At the r²SCAN level, Ta₃Mo₅ intermetallic in Imm2 ((100) biaxial strain, ε∥ = +2%, ε⊥ = 0) shows a density of states within about 0.2 eV of the Fermi level of 0.512 states/eV per atom and a mean in-plane stress, positive in tension of 10.83 GPa.

According to r2SCAN-L, titanium phosphide in R3m has a density of states within about 0.2 eV of the Fermi level of 0.384 states/eV per atom and a mean Fermi velocity of 2.541 10⁵ m/s.

At the LDA (VWN) level, CaCuBi in F-43m shows a density of states within about 0.2 eV of the Fermi level of 0.074 states/eV per atom.

According to LDA, Ta2CO in P3m1 (on the lattice of Ta2CN) has a density of states within about 0.2 eV of the Fermi level of 0.177 states/eV per atom and a mean Fermi velocity of 3.534 10⁵ m/s.

At the PBEsol level, TiZrGe in Pmm2 shows a density of states within about 0.2 eV of the Fermi level of 0.786 states/eV per atom, a shear modulus (Hill average) of 55.01 GPa, a Young's modulus (Hill average) of 144.3 GPa, a Drude plasma energy (mean over directions) of 3.447 eV, a Poisson's ratio (Hill average) of 0.312 and a longitudinal speed of sound in a polycrystal of 5.527 km/s.

According to BLYP, Zr₂Ir₂Cu intermetallic in C2/c has a density of states within about 0.2 eV of the Fermi level of 0.833 states/eV per atom.

According to WC, Hf4NbN4 in I4/m (at 20 GPa) has a density of states within about 0.2 eV of the Fermi level of 0.316 states/eV per atom.

At the r²SCAN level, Ti2V2C3 in R3m shows a density of states within about 0.2 eV of the Fermi level of 0.430 states/eV per atom.